| Crystal | Space group | Theory | Result |
|---|---|---|---|
| Pt2Ni8Ge | C2/m, no. 12 | r2SCAN+SOC | MAE density 2.98 MJ/m³; magnetic anisotropy ΔE 0.30 meV per magnetic atom; anisotropy field B_a 17 T; hardness parameter κ 4.32; BH_max limit 40 kJ/m³; μ₀M_spin 0.45 T |
| ZnCo4Hf3 | R-3m, no. 166 | r2SCAN+SOC | MAE density 0.68 MJ/m³; magnetic anisotropy ΔE 0.12 meV per magnetic atom; anisotropy field B_a 8.1 T; hardness parameter κ 4.39; BH_max limit 9 kJ/m³; μ₀M_spin 0.21 T |
| Pt6FeMn | P4/mmm, no. 123 | r2SCAN+SOC | MAE density -0.85 MJ/m³; magnetic anisotropy ΔE -0.32 meV per magnetic atom; μ₀M_spin 0.96 T |
| CrAg2BaS4 | I-42m, no. 121 | r2SCAN+SOC | MAE density 0.041 MJ/m³; magnetic anisotropy ΔE 0.047 meV per magnetic atom |